Simulation summary

L12 PtCu3 | PET-OMat-S (machine-learned potential) | cell volume (Z = 1) 51.35 Å³
K3Sm2TbTe6 [C2/m] | r2SCAN+rVV10 | volume of the unit cell 856.6 Å³ | number of atoms in the cell 24 | volume per atom 35.69 Å³